| Formula | Space group | Case | Functional | Remark | Result |
|---|---|---|---|---|---|
| manganese scandium zirconium nitride MnSc₄Zr₃N₈ | R-3m | wavelength: 633, thickness: 10 | DFT (r2SCAN) | - | lowest of the three principal plasma energies 3.98 eV; middle principal plasma frequency normalised by the highest 1; transparency bandwidth above the lowest plasmon energy 0.00 eV; reflectance at 633 nm 8 %; −ε1/ε2 at 633 nm 0.00; L* 44 |
| intermetallic PdPt₆Cu | Fm-3m | - | DFT (r2SCAN) | - | K0 250 GPa |
| LaCd(111) grown on TiO₂(101) [P4₂/mnm] | - | - | r2SCAN+rVV10 | this method failed a lab check: work of separation | work per unit area to separate the interface into two free surfaces 1.97 J m-2 |
| Na2MnSnCl6 | R3 | on the lattice of Na2MnSnBr6 | HISS | - | largest on-site spin moment 4.644 μB |
| intermetallic CaRhPt | Imma | - | DFT (r2SCAN) | - | reflectance at 450 nm 61 %; reflectance at 550 nm 65 %; reflectance at 633 nm 68 %; reflectance at 650 nm 69 % |
| iron arsenide FeAs₄ | C2/m | free holes | HSE06 + spin-orbit coupling | - | maximum PF/τ at room temperature 5.8 ×10¹⁰ W/(m K² s); maximum PF/τ at 600 K 18 ×10¹⁰ W/(m K² s) |
| V3MoO6 | R3 | gap: own, wavelength: 589, thickness: 50 | r2SCAN with independent particles and r2SCAN's gap, at long wavelengths | - | static refractive index in the independent-particle approximation 4.96; Δn(ω→0) in the IPA 2.522 |
| Al₂O₆Se | Pnnm | free holes | HSE06 + spin-orbit coupling | - | Seebeck coefficient at room temperature and a carrier concentration of 1e+18 cm⁻³ 579 μV/K; Seebeck coefficient at room temperature and a carrier concentration of 1e+19 cm⁻³ 382 μV/K; Seebeck coefficient at room temperature and a carrier concentration of 1e+20 cm⁻³ 193 μV/K; Seebeck coefficient at room temperature and a carrier concentration of 1e+21 cm⁻³ 58 μV/K |
| stannite Cu₂SiTe₄Zn | I-42m | +2.4% biaxial strain parallel to (100) | PET-OMat-S+D3(BJ) (machine-learned potential) | - | lowest q = 0 optical phonon frequency ν_opt (minus sign if imaginary) 47.46 1/cm |
| strontium zinc antimonide Sr₂ZnSb₂ | Cmc2₁ | - | r2SCAN+rVV10 | - | ΔEf -0.99 eV/atom |
| PtI3 | C2/c | - | r2SCAN+rVV10 | - | m* of holes at 4° from the c-axis 1.6 m_0; effective hole mass parallel to b 2.6 m_0; m* of holes at 4° from the normal to (100) 4.9 m_0 |
| intermetallic Pd₅Ag | P4/mmm | - | hybrid DFT (HSE06) | - | density of states N(E) averaged over approximately EF ± 0.2 eV 1.036 states/eV per atom |